Simulation summary

crystalline Ti3Au on a-ZrO2, interfacial oxygen 4.5 nm⁻² / r²SCAN with HSE06 band edges (remark: a learned potential made the glass; doubtful) / barrier height Φ_Bp: 4.189 eV
Pt3Ti on amorphous SiO2 / r²SCAN with HSE06 band edges (remark: a learned potential made the glass; doubtful) / barrier height Φ_Bp: 4.59 eV